Calculated properties

TaOBr2Cl [C2/m]; r²SCAN+rVV10 shifted to the HSE06 gap; direct-transition absorption onset at α = 1 × 10⁴ cm⁻¹ 3.48 eV; calculated onset–gap separation (E_onset − E_gap) 0.07 eV; direct-transition absorption onset at α = 10 × 10⁴ cm⁻¹ 3.84 eV; α_direct at λ = 589 nm 0.00 per μm; photovoltaic efficiency limit of a 0.5 μm film from direct optical transitions 1.3 %
Zn2PI [I-42d, no. 122]; r²SCAN+rVV10 shifted to the HSE06 gap; direct-transition absorption onset at α = 1 × 10⁴ cm⁻¹ 2.95 eV; calculated onset–gap separation (E_onset − E_gap) 0.05 eV; direct-transition absorption onset at α = 10 × 10⁴ cm⁻¹ 3.78 eV; α_direct at λ = 589 nm 0.00 per μm; photovoltaic efficiency limit of a 0.5 μm film from direct optical transitions 5.0 %
zinc selenite [P2_1/c, no. 14]; r²SCAN shifted to the HSE06 gap; direct-transition absorption onset at α = 1 × 10⁴ cm⁻¹ 5.44 eV; calculated onset–gap separation (E_onset − E_gap) 0.13 eV; direct-transition absorption onset at α = 10 × 10⁴ cm⁻¹ 5.79 eV; α_direct at λ = 589 nm 0.00 per μm; photovoltaic efficiency limit of a 0.5 μm film from direct optical transitions 0.0 %
NbAgBaS4 [P2_1/m, no. 11]; r²SCAN+rVV10 shifted to the HSE06 gap; direct-transition absorption onset at α = 1 × 10⁴ cm⁻¹ 2.79 eV; calculated onset–gap separation (E_onset − E_gap) 0.16 eV; direct-transition absorption onset at α = 10 × 10⁴ cm⁻¹ 2.93 eV; α_direct at λ = 589 nm 0.00 per μm; photovoltaic efficiency limit of a 0.5 μm film from direct optical transitions 6.8 %
ordered NBr0.5Cl0.5 [C2/c, no. 15]; r²SCAN+rVV10 shifted to the HSE06 gap; direct-transition absorption onset at α = 1 × 10⁴ cm⁻¹ 3.91 eV; calculated onset–gap separation (E_onset − E_gap) 0.62 eV; direct-transition absorption onset at α = 10 × 10⁴ cm⁻¹ 4.00 eV; α_direct at λ = 589 nm 0.00 per μm; photovoltaic efficiency limit of a 0.5 μm film from direct optical transitions 0.1 %
C10H6Cl6CoN2 [P-4b2, no. 117]; r²SCAN+rVV10 shifted to the HSE06 gap; direct-transition absorption onset at α = 1 × 10⁴ cm⁻¹ 4.35 eV; calculated onset–gap separation (E_onset − E_gap) 0.36 eV; α_direct at λ = 589 nm 0.00 per μm; photovoltaic efficiency limit of a 0.5 μm film from direct optical transitions 0.0 %
PbBOF3 [P2_1/c, no. 14]; r²SCAN+rVV10 shifted to the HSE06 gap; direct-transition absorption onset at α = 1 × 10⁴ cm⁻¹ 6.77 eV; calculated onset–gap separation (E_onset − E_gap) 0.43 eV; direct-transition absorption onset at α = 10 × 10⁴ cm⁻¹ 6.95 eV; α_direct at λ = 589 nm 0.00 per μm; photovoltaic efficiency limit of a 0.5 μm film from direct optical transitions 0.0 %
KNaLiBr3 [P21/m]; r²SCAN+rVV10 shifted to the HSE06 gap; direct-transition absorption onset at α = 1 × 10⁴ cm⁻¹ 5.59 eV; calculated onset–gap separation (E_onset − E_gap) 0.05 eV; direct-transition absorption onset at α = 10 × 10⁴ cm⁻¹ 6.63 eV; α_direct at λ = 589 nm 0.00 per μm; photovoltaic efficiency limit of a 0.5 μm film from direct optical transitions 0.0 %
PbFCl-type strontium fluoride iodide; r²SCAN+rVV10 shifted to the HSE06 gap; direct-transition absorption onset at α = 1 × 10⁴ cm⁻¹ 5.72 eV; calculated onset–gap separation (E_onset − E_gap) 0.19 eV; direct-transition absorption onset at α = 10 × 10⁴ cm⁻¹ 6.05 eV; α_direct at λ = 589 nm 0.00 per μm; photovoltaic efficiency limit of a 0.5 μm film from direct optical transitions 0.0 %
C14H15FN4O4 [P-1]; r²SCAN+rVV10 shifted to the HSE06 gap; direct-transition absorption onset at α = 1 × 10⁴ cm⁻¹ 4.17 eV; calculated onset–gap separation (E_onset − E_gap) 0.04 eV; direct-transition absorption onset at α = 10 × 10⁴ cm⁻¹ 4.64 eV; α_direct at λ = 589 nm 0.00 per μm; photovoltaic efficiency limit of a 0.5 μm film from direct optical transitions 0.0 %
BaCu4VO(PO4)4 [P4212]; r²SCAN+U shifted to the HSE06 gap; direct-transition absorption onset at α = 1 × 10⁴ cm⁻¹ 3.37 eV; calculated onset–gap separation (E_onset − E_gap) 0.01 eV; direct-transition absorption onset at α = 10 × 10⁴ cm⁻¹ 3.37 eV; α_direct at λ = 589 nm 0.00 per μm; photovoltaic efficiency limit of a 0.5 μm film from direct optical transitions 1.3 %
C15H16N2O4 [P-1, no. 2]; r²SCAN+rVV10 shifted to the HSE06 gap; direct-transition absorption onset at α = 1 × 10⁴ cm⁻¹ 3.84 eV; calculated onset–gap separation (E_onset − E_gap) 0.24 eV; direct-transition absorption onset at α = 10 × 10⁴ cm⁻¹ 4.77 eV; α_direct at λ = 589 nm 0.00 per μm; photovoltaic efficiency limit of a 0.5 μm film from direct optical transitions 0.3 %
GdScB2O6 [R-3, no. 148]; r²SCAN shifted to the HSE06 gap; direct-transition absorption onset at α = 1 × 10⁴ cm⁻¹ 6.57 eV; calculated onset–gap separation (E_onset − E_gap) 0.14 eV; direct-transition absorption onset at α = 10 × 10⁴ cm⁻¹ 7.32 eV; α_direct at λ = 589 nm 0.00 per μm; photovoltaic efficiency limit of a 0.5 μm film from direct optical transitions 0.0 %
C13H22O4 [P-1, no. 2]; r²SCAN+rVV10 shifted to the HSE06 gap; direct-transition absorption onset at α = 1 × 10⁴ cm⁻¹ 7.03 eV; calculated onset–gap separation (E_onset − E_gap) 0.18 eV; direct-transition absorption onset at α = 10 × 10⁴ cm⁻¹ 8.62 eV; α_direct at λ = 589 nm 0.00 per μm; photovoltaic efficiency limit of a 0.5 μm film from direct optical transitions 0.0 %
2H-plumbous iodide; r²SCAN+rVV10 shifted to the HSE06 gap; direct-transition absorption onset at α = 1 × 10⁴ cm⁻¹ 3.24 eV; calculated onset–gap separation (E_onset − E_gap) 0.30 eV; direct-transition absorption onset at α = 10 × 10⁴ cm⁻¹ 3.73 eV; α_direct at λ = 589 nm 0.00 per μm; photovoltaic efficiency limit of a 0.5 μm film from direct optical transitions 3.1 %
ScCm(BO3)2 [R-3, no. 148]; r²SCAN shifted to the HSE06 gap; direct-transition absorption onset at α = 1 × 10⁴ cm⁻¹ 6.20 eV; calculated onset–gap separation (E_onset − E_gap) 0.20 eV; direct-transition absorption onset at α = 10 × 10⁴ cm⁻¹ 6.56 eV; α_direct at λ = 589 nm 0.00 per μm; photovoltaic efficiency limit of a 0.5 μm film from direct optical transitions 0.0 %
C4H12N4O7Zn [P-1, no. 2]; r²SCAN+rVV10 shifted to the HSE06 gap; direct-transition absorption onset at α = 1 × 10⁴ cm⁻¹ 5.41 eV; calculated onset–gap separation (E_onset − E_gap) 0.20 eV; direct-transition absorption onset at α = 10 × 10⁴ cm⁻¹ 6.49 eV; α_direct at λ = 589 nm 0.00 per μm; photovoltaic efficiency limit of a 0.5 μm film from direct optical transitions 0.0 %
YAgLi2Br6 [C2, no. 5]; r²SCAN+rVV10 shifted to the HSE06 gap; direct-transition absorption onset at α = 1 × 10⁴ cm⁻¹ 4.99 eV; calculated onset–gap separation (E_onset − E_gap) 0.25 eV; direct-transition absorption onset at α = 10 × 10⁴ cm⁻¹ 5.18 eV; α_direct at λ = 589 nm 0.00 per μm; photovoltaic efficiency limit of a 0.5 μm film from direct optical transitions 0.0 %
KIrBeH6 [P312]; r²SCAN shifted to the HSE06 gap + spin-orbit coupling; direct-transition absorption onset at α = 1 × 10⁴ cm⁻¹ 4.13 eV; calculated onset–gap separation (E_onset − E_gap) 0.87 eV; direct-transition absorption onset at α = 10 × 10⁴ cm⁻¹ 4.89 eV; α_direct at λ = 589 nm 0.00 per μm; photovoltaic efficiency limit of a 0.5 μm film from direct optical transitions 0.0 %
rubidium hydroxide [Cmc2_1, no. 36]; r²SCAN shifted to the HSE06 gap; direct-transition absorption onset at α = 1 × 10⁴ cm⁻¹ 5.59 eV; calculated onset–gap separation (E_onset − E_gap) 0.27 eV; direct-transition absorption onset at α = 10 × 10⁴ cm⁻¹ 6.74 eV; α_direct at λ = 589 nm 0.00 per μm; photovoltaic efficiency limit of a 0.5 μm film from direct optical transitions 0.0 %
BiKP4O12 [P2_1/c, no. 14]; r²SCAN shifted to the HSE06 gap + spin-orbit coupling; direct-transition absorption onset at α = 1 × 10⁴ cm⁻¹ 5.38 eV; calculated onset–gap separation (E_onset − E_gap) 0.03 eV; direct-transition absorption onset at α = 10 × 10⁴ cm⁻¹ 5.41 eV; α_direct at λ = 589 nm 0.00 per μm; photovoltaic efficiency limit of a 0.5 μm film from direct optical transitions 0.0 %
VO(PO4) [P42/mbc]; r²SCAN shifted to the HSE06 gap; direct-transition absorption onset at α = 1 × 10⁴ cm⁻¹ 3.63 eV; calculated onset–gap separation (E_onset − E_gap) 0.21 eV; direct-transition absorption onset at α = 10 × 10⁴ cm⁻¹ 3.79 eV; α_direct at λ = 589 nm 0.00 per μm; photovoltaic efficiency limit of a 0.5 μm film from direct optical transitions 0.9 %
Sr2Bi2O5 [P21/c]; r²SCAN shifted to the HSE06 gap; direct-transition absorption onset at α = 1 × 10⁴ cm⁻¹ 3.22 eV; calculated onset–gap separation (E_onset − E_gap) 0.13 eV; direct-transition absorption onset at α = 10 × 10⁴ cm⁻¹ 4.17 eV; α_direct at λ = 589 nm 0.00 per μm; photovoltaic efficiency limit of a 0.5 μm film from direct optical transitions 2.6 %
K2NaGaBr4 [P2/m]; r²SCAN+rVV10 shifted to the HSE06 gap; direct-transition absorption onset at α = 1 × 10⁴ cm⁻¹ 4.22 eV; calculated onset–gap separation (E_onset − E_gap) 0.15 eV; direct-transition absorption onset at α = 10 × 10⁴ cm⁻¹ 4.67 eV; α_direct at λ = 589 nm 0.00 per μm; photovoltaic efficiency limit of a 0.5 μm film from direct optical transitions 0.0 %
Ra2CdB6O12 [R-3]; r²SCAN shifted to the HSE06 gap; direct-transition absorption onset at α = 1 × 10⁴ cm⁻¹ 6.81 eV; calculated onset–gap separation (E_onset − E_gap) 0.77 eV; direct-transition absorption onset at α = 10 × 10⁴ cm⁻¹ 7.85 eV; α_direct at λ = 589 nm 0.00 per μm; photovoltaic efficiency limit of a 0.5 μm film from direct optical transitions 0.0 %
PbLi2GeO4 [Pmn2_1, no. 31]; r²SCAN shifted to the HSE06 gap; direct-transition absorption onset at α = 1 × 10⁴ cm⁻¹ 4.41 eV; calculated onset–gap separation (E_onset − E_gap) 0.00 eV; direct-transition absorption onset at α = 10 × 10⁴ cm⁻¹ 4.74 eV; α_direct at λ = 589 nm 0.00 per μm; photovoltaic efficiency limit of a 0.5 μm film from direct optical transitions 0.0 %
CrRaF4 [I4/mcm, no. 140]; r²SCAN+U shifted to the HSE06 gap; direct-transition absorption onset at α = 1 × 10⁴ cm⁻¹ 4.86 eV; calculated onset–gap separation (E_onset − E_gap) 0.50 eV; direct-transition absorption onset at α = 10 × 10⁴ cm⁻¹ 6.63 eV; α_direct at λ = 589 nm 0.00 per μm; photovoltaic efficiency limit of a 0.5 μm film from direct optical transitions 0.0 %
LiPa2UO8 [F222]; r²SCAN shifted to the HSE06 gap; direct-transition absorption onset at α = 1 × 10⁴ cm⁻¹ 3.12 eV; calculated onset–gap separation (E_onset − E_gap) 0.14 eV; direct-transition absorption onset at α = 10 × 10⁴ cm⁻¹ 5.28 eV; α_direct at λ = 589 nm 0.00 per μm; photovoltaic efficiency limit of a 0.5 μm film from direct optical transitions 2.8 %
GaCuLaCaO5 [Cm, no. 8]; r²SCAN shifted to the HSE06 gap; direct-transition absorption onset at α = 1 × 10⁴ cm⁻¹ 3.65 eV; calculated onset–gap separation (E_onset − E_gap) 0.53 eV; direct-transition absorption onset at α = 10 × 10⁴ cm⁻¹ 3.74 eV; α_direct at λ = 589 nm 0.00 per μm; photovoltaic efficiency limit of a 0.5 μm film from direct optical transitions 0.6 %
iodine dioxide fluoride [P2_12_12_1, no. 19]; r²SCAN+rVV10 shifted to the HSE06 gap; direct-transition absorption onset at α = 1 × 10⁴ cm⁻¹ 4.31 eV; calculated onset–gap separation (E_onset − E_gap) 0.04 eV; direct-transition absorption onset at α = 10 × 10⁴ cm⁻¹ 4.44 eV; α_direct at λ = 589 nm 0.00 per μm; photovoltaic efficiency limit of a 0.5 μm film from direct optical transitions 0.0 %
Cr2MnF8 [I-42m, no. 121]; r²SCAN+U shifted to the HSE06 gap; direct-transition absorption onset at α = 1 × 10⁴ cm⁻¹ 4.58 eV; calculated onset–gap separation (E_onset − E_gap) 0.11 eV; direct-transition absorption onset at α = 10 × 10⁴ cm⁻¹ 4.75 eV; α_direct at λ = 589 nm 0.00 per μm; photovoltaic efficiency limit of a 0.5 μm film from direct optical transitions 0.0 %